Calculations on TaCa2O6H3 (P63cm, #185) with a learned potential, harmonic, on a structure that the potential relaxed and DFT didn't yield a ratio of the lowest phonon gap's upper edge to its lower (1 if there is no gap) by a learned potential of 1.11, a zero-point energy by a learned potential of 128.7 meV per atom and a vibrational entropy at 298 K by a learned potential of 181 J/(mol K). With a learned potential, harmonic, on a structure that the potential relaxed and DFT didn't, we obtain for CuLa2RbTeSe2S (Cmcm, #63) (element: Cu) a ratio of the lowest phonon gap's upper edge to its lower (1 if there is no gap) by a learned potential of 1.32, a zero-point energy by a learned potential of 22.6 meV per atom, a vibrational entropy at 298 K by a learned potential of 336.8 J/(mol K), a mean frequency of Cu's vibrations by a learned potential of 95 cm⁻¹ and a root-mean-square displacement of Cu along one axis at 298 K by a learned potential of 0.146 Å. With a learned potential, harmonic, on a structure that the potential relaxed and DFT didn't, we obtain for NiTaH3 (Cmcm, #63) (element: H) a ratio of the lowest phonon gap's upper edge to its lower (1 if there is no gap) by a learned potential of 1.39, a zero-point energy by a learned potential of 136.5 meV per atom, a vibrational entropy at 298 K by a learned potential of 73.0 J/(mol K), a mean frequency of H's vibrations by a learned potential of 1114 cm⁻¹ and a root-mean-square displacement of H along one axis at 298 K by a learned potential of 0.140 Å. With PET-MAD, harmonic (on a structure that the potential relaxed and DFT didn't), we obtain for Ta3CuS6 (C2/m, #12) a ratio of the lowest phonon gap's upper edge to its lower (1 if there is no gap) by a learned potential of 1.36, a zero-point energy by a learned potential of 41.7 meV per atom, a vibrational entropy at 298 K by a learned potential of 294 J/(mol K) and a harmonic heat capacity at 298 K by a learned potential of 222 J/(mol K). Calculations on Re3SiAs6 (Fmm2, #42) (element: Si) with PET-MAD, harmonic (on a structure that the potential relaxed and DFT didn't) yield a ratio of the lowest phonon gap's upper edge to its lower (1 if there is no gap) by a learned potential of 1.03, a zero-point energy by a learned potential of 34.3 meV per atom, a vibrational entropy at 298 K by a learned potential of 302 J/(mol K), a harmonic heat capacity at 298 K by a learned potential of 232 J/(mol K), a mean frequency of Si's vibrations by a learned potential of 273 cm⁻¹ and a root-mean-square displacement of Si along one axis at 298 K by a learned potential of 0.072 Å. Calculations on Ga2SrTe4 (I422, #97) (element: Sr) with PET-MAD, harmonic (on a structure that the potential relaxed and DFT didn't) yield a ratio of the lowest phonon gap's upper edge to its lower (1 if there is no gap) by a learned potential of 1.21, a zero-point energy by a learned potential of 21.1 meV per atom, a vibrational entropy at 298 K by a learned potential of 310.1 J/(mol K), a harmonic heat capacity at 298 K by a learned potential of 169.4 J/(mol K), a mean frequency of Sr's vibrations by a learned potential of 83 cm⁻¹ and a root-mean-square displacement of Sr along one axis at 298 K by a learned potential of 0.137 Å. Calculations on NiTa5H4 (P-4m2, #115) (element: H) with a learned potential, harmonic, on a structure that the potential relaxed and DFT didn't yield a ratio of the lowest phonon gap's upper edge to its lower (1 if there is no gap) by a learned potential of 5.5, a zero-point energy by a learned potential of 115.9 meV per atom, a vibrational entropy at 298 K by a learned potential of 244 J/(mol K), a mean frequency of H's vibrations by a learned potential of 1370 cm⁻¹ and a root-mean-square displacement of H along one axis at 298 K by a learned potential of 0.128 Å. With a learned potential, harmonic, on a structure that the potential relaxed and DFT didn't, we obtain for In2Mg3N4 (P-3m1, #164) a ratio of the lowest phonon gap's upper edge to its lower (1 if there is no gap) by a learned potential of 1.04, a zero-point energy by a learned potential of 65.0 meV per atom and a vibrational entropy at 298 K by a learned potential of 176.4 J/(mol K). Calculations on NaPtP (P213) (element: P) with a learned potential, harmonic, on a structure that the potential relaxed and DFT didn't yield a ratio of the lowest phonon gap's upper edge to its lower (1 if there is no gap) by a learned potential of 1.11, a zero-point energy by a learned potential of 34.5 meV per atom, a vibrational entropy at 298 K by a learned potential of 104.4 J/(mol K), a mean frequency of P's vibrations by a learned potential of 312 cm⁻¹ and a root-mean-square displacement of P along one axis at 298 K by a learned potential of 0.115 Å. Calculations on LiYbAs (P-62m) with a learned potential, harmonic, on a structure that the potential relaxed and DFT didn't yield a ratio of the lowest phonon gap's upper edge to its lower (1 if there is no gap) by a learned potential of 1.54, a zero-point energy by a learned potential of 33.9 meV per atom and a vibrational entropy at 298 K by a learned potential of 101.7 J/(mol K). Calculations on Be2AlF7 (C2/m) with a learned potential, harmonic, on a structure that the potential relaxed and DFT didn't yield a ratio of the lowest phonon gap's upper edge to its lower (1 if there is no gap) by a learned potential of 1.01, a zero-point energy by a learned potential of 82.4 meV per atom and a vibrational entropy at 298 K by a learned potential of 166 J/(mol K). Calculations on Na4P2O7 (P212121, #19) with PET-MAD, harmonic, on a structure that the potential relaxed and DFT didn't yield a ratio of the lowest phonon gap's upper edge to its lower (1 if there is no gap) by a learned potential of 1.11, a zero-point energy by a learned potential of 77.2 meV per atom and a vibrational entropy at 298 K by a learned potential of 268 J/(mol K). In experiments on it, the standard entropy is 270.29 J/(mol K) (298 K). Calculations on calcium nitride (Ca3N2) (F-43m, #216) with PET-MAD, harmonic (on a structure that the potential relaxed and DFT didn't) yield a ratio of the lowest phonon gap's upper edge to its lower (1 if there is no gap) by a learned potential of 1.02, a zero-point energy by a learned potential of 48.6 meV per atom, a vibrational entropy at 298 K by a learned potential of 121.5 J/(mol K) and a harmonic heat capacity at 298 K by a learned potential of 107.5 J/(mol K). In experiments on Ca3N2 (Ia-3), the standard entropy is 100 J/(mol K) (298 K) and the heat capacity is 113 J/(mol K) (single crystal, 298 K). Calculations on ScPtSi (P-62m) with a learned potential, harmonic, on a structure that the potential relaxed and DFT didn't yield a ratio of the lowest phonon gap's upper edge to its lower (1 if there is no gap) by a learned potential of 1.07, a zero-point energy by a learned potential of 40.6 meV per atom and a vibrational entropy at 298 K by a learned potential of 86.4 J/(mol K). With a learned potential, harmonic, on a structure that the potential relaxed and DFT didn't, we obtain for NiTa2H2 (I-4, #82) (element: H) a ratio of the lowest phonon gap's upper edge to its lower (1 if there is no gap) by a learned potential of 1.12, a zero-point energy by a learned potential of 111.5 meV per atom, a vibrational entropy at 298 K by a learned potential of 110.5 J/(mol K), a mean frequency of H's vibrations by a learned potential of 1275 cm⁻¹ and a root-mean-square displacement of H along one axis at 298 K by a learned potential of 0.134 Å. With a learned potential, harmonic, on a structure that the potential relaxed and DFT didn't, we obtain for AlTc3 (P63/mmc, #194) a ratio of the lowest phonon gap's upper edge to its lower (1 if there is no gap) by a learned potential of 1, a zero-point energy by a learned potential of 34.1 meV per atom and a vibrational entropy at 298 K by a learned potential of 124.0 J/(mol K). With a learned potential, harmonic, on a structure that the potential relaxed and DFT didn't, we obtain for tribasic sodium phosphate (Na3PO4) (I-42m, #121) a ratio of the lowest phonon gap's upper edge to its lower (1 if there is no gap) by a learned potential of 1.21, a zero-point energy by a learned potential of 75.2 meV per atom and a vibrational entropy at 298 K by a learned potential of 164.0 J/(mol K). Experimentally, Na3PO4 (tetragonal, P-421c) has a standard entropy of 173.8 J/(mol K) (298 K). Calculations on YRbTe2 (P63/mmc, #194) (element: Rb) with a learned potential, harmonic, on a structure that the potential relaxed and DFT didn't yield a ratio of the lowest phonon gap's upper edge to its lower (1 if there is no gap) by a learned potential of 1, a zero-point energy by a learned potential of 18.6 meV per atom, a vibrational entropy at 298 K by a learned potential of 182.4 J/(mol K), a mean frequency of Rb's vibrations by a learned potential of 77 cm⁻¹ and a root-mean-square displacement of Rb along one axis at 298 K by a learned potential of 0.138 Å. Calculations on ZrOF2·6H2O (P2/m, #10) with a learned potential, harmonic, on a structure that the potential relaxed and DFT didn't yield a ratio of the lowest phonon gap's upper edge to its lower (1 if there is no gap) by a learned potential of 1.07, a zero-point energy by a learned potential of 205.9 meV per atom and a vibrational entropy at 298 K by a learned potential of 299 J/(mol K). Calculations on KAgSe (P4/nmm) (element: Ag) with PET-MAD, harmonic (on a structure that the potential relaxed and DFT didn't) yield a ratio of the lowest phonon gap's upper edge to its lower (1 if there is no gap) by a learned potential of 1, a zero-point energy by a learned potential of 18.0 meV per atom, a vibrational entropy at 298 K by a learned potential of 140.1 J/(mol K), a harmonic heat capacity at 298 K by a learned potential of 73.2 J/(mol K), a mean frequency of Ag's vibrations by a learned potential of 62 cm⁻¹ and a root-mean-square displacement of Ag along one axis at 298 K by a learned potential of 0.165 Å. With a learned potential, harmonic, on a structure that the potential relaxed and DFT didn't, we obtain for NiMn2V3 (Cmcm, #63) (element: Ni) a ratio of the lowest phonon gap's upper edge to its lower (1 if there is no gap) by a learned potential of 1, a zero-point energy by a learned potential of 39.9 meV per atom, a vibrational entropy at 298 K by a learned potential of 163.2 J/(mol K), a mean frequency of Ni's vibrations by a learned potential of 128 cm⁻¹ and a root-mean-square displacement of Ni along one axis at 298 K by a learned potential of 0.111 Å. With PET-OMat, harmonic (on a structure that the potential relaxed and DFT didn't), we obtain for Cr3V3BP2 (P-62m, #189) a ratio of the lowest phonon gap's upper edge to its lower (1 if there is no gap) by a learned potential of 1.24, a zero-point energy by a learned potential of 55.5 meV per atom, a vibrational entropy at 298 K by a learned potential of 185.4 J/(mol K) and a harmonic heat capacity at 298 K by a learned potential of 186.3 J/(mol K). With a learned potential, harmonic, on a structure that the potential relaxed and DFT didn't, we obtain for Rh3Hf3Ge2Si (P-62m, #189) a ratio of the lowest phonon gap's upper edge to its lower (1 if there is no gap) by a learned potential of 1.04, a zero-point energy by a learned potential of 31.8 meV per atom and a vibrational entropy at 298 K by a learned potential of 305.1 J/(mol K). With PET-OMAD, harmonic (on a structure that the potential relaxed and DFT didn't), we obtain for HgPt2Te (P-6m2, #187) (element: Te) a ratio of the lowest phonon gap's upper edge to its lower (1 if there is no gap) by a learned potential of 1, a zero-point energy by a learned potential of 18.9 meV per atom, a vibrational entropy at 298 K by a learned potential of 182.8 J/(mol K), a harmonic heat capacity at 298 K by a learned potential of 97.6 J/(mol K), a mean frequency of Te's vibrations by a learned potential of 121 cm⁻¹ and a root-mean-square displacement of Te along one axis at 298 K by a learned potential of 0.085 Å.